DFT results

Compound; Symmetry; Functional; Result
MgCu2SiS3Se; Cm, monoclinic; SevenNet-0 (machine-learned potential); "unit-cell volume 316.4 Å³; number of formula units Z 2; volume per atom 19.77 Å³"
InGaPSb; Pmm2; PBEsol; unit-cell volume (4 atoms) 107.4 Å³
Cs2MnCrBr6; I4/mmm, tetragonal; r2SCAN+U+rVV10; "unit-cell volume 619.6 Å³; number of formula units Z 2"
CuCo2Se2; I4/mmm, tetragonal; r2SCAN; "unit-cell volume (Z = 2) 211.7 Å³; volume per atom 21.17 Å³"
Cd5PbSe6; C2/m, monoclinic; PET-OMAD-S (machine-learned potential); "unit-cell volume 558.6 Å³; number of atoms in the cell 24"
Si2O3; Cmcm, orthorhombic; rev-vdW-DF2; "unit-cell volume 215.5 Å³; number of atoms in the cell 20"
Ti5VAu2; P-4m2, tetragonal; r2SCAN; "unit-cell volume (Z = 1) 128.0 Å³; volume per atom 16.00 Å³"
HgZnSTe; P3m1; SevenNet-0 (machine-learned potential); "unit-cell volume 113.9 Å³; number of formula units Z 1"
KLuFeO3; Cmcm, orthorhombic; r2SCAN+U; "unit-cell volume 396.0 Å³; number of formula units Z 4; volume per atom 16.50 Å³"
CoHfF6; Fm-3m, cubic; PBEsol; unit-cell volume (Z = 4) 514.0 Å³
Ir2PdGe3; P4/mmm; r2SCAN+SOC; unit-cell volume (Z = 1) 89.25 Å³
Ca2NiSi3; P6/mmm, hexagonal; r2SCAN; "unit-cell volume 236.8 Å³; number of atoms in the cell 12"
TaRu2; P63/mmc, hexagonal; HISS+SOC; "unit-cell volume 88.04 Å³; number of atoms in the cell 6; volume per atom 14.67 Å³"
Mg3ZnO4; P-43m, cubic; r2SCAN; "unit-cell volume 94.53 Å³; number of formula units Z 1; volume per atom 11.82 Å³"
TiO(SeO4); P4/n; r2SCAN+rVV10; unit-cell volume (Z = 2) 163.4 Å³
Cs2KLaF6; Fm-3m; r2SCAN; "unit-cell volume 915.2 Å³; number of atoms in the cell 40"